Simulation summary

Q: What does r2SCAN give for the Ca-Ni-Cu compound CaNi2Cu3 [Cmmm, #65]?
A: The hyperbolic window width ΔE is 0.00 eV, the chroma C* is 1, the L* colour parameter is 82, the CIELAB a* is -1, the b* color value (+ yellow, − blue) is 1 and the smallest principal value of ħω_p is 3.55 eV.